Simulation summary

Calculations on Ga$_{2}$BaSe$_{4}$ (Cccm, no. 66) (at a temperature of 300 K) with r²SCAN+rVV10 yield a median free path (heat carriers) of 27 nm, a median speed (heat carriers) of 1.7 km/s and a median lifetime (heat carriers) of 15 ps.
With r²SCAN, we obtain for Bi$_{2}$Pd$_{4}$Zr$_{3}$Sb$_{2}$ (I$\bar{4}$2m, no. 121) (at a temperature of 600 K) a median free path (heat carriers) of 52 nm, a median speed (heat carriers) of 2.0 km/s and a median lifetime (heat carriers) of 20 ps.
Calculations on BiYOS$_{2}$ (P4/nmm, no. 129) (at a temperature of 600 K) with r²SCAN+rVV10 yield a median free path (heat carriers) of 4.2 nm, a median speed (heat carriers) of 2.6 km/s and a median lifetime (heat carriers) of 1.8 ps.
With r²SCAN, we obtain for Y$_{15}$LuO$_{24}$ (C2, no. 5) (at a temperature of 300 K) a median free path (heat carriers) of 140 nm, a median speed (heat carriers) of 3.3 km/s and a median lifetime (heat carriers) of 30 ps.
Calculations on Rh$_{2}$S$_{3}$ (R$\bar{3}$c, no. 167) (at a temperature of 300 K) with r²SCAN yield a median free path (heat carriers) of 120 nm, a median speed (heat carriers) of 3.3 km/s and a median lifetime (heat carriers) of 31 ps.
With r²SCAN+U, we obtain for Mn2NbO3(PO4) (Cm) (at 300 K) a median free path (heat carriers) of 14 nm, a median speed (heat carriers) of 3.0 km/s and a median lifetime (heat carriers) of 4.2 ps.
Calculations on Gd3CuSnS7 (P63) (at 600 K) with r²SCAN yield a median free path (heat carriers) of 11 nm, a median speed (heat carriers) of 1.9 km/s and a median lifetime (heat carriers) of 5.6 ps.
Calculations on YVS3 (Pnma) (at 600 K) with r²SCAN yield a median free path (heat carriers) of 8.8 nm, a median speed (heat carriers) of 2.7 km/s and a median lifetime (heat carriers) of 3.3 ps.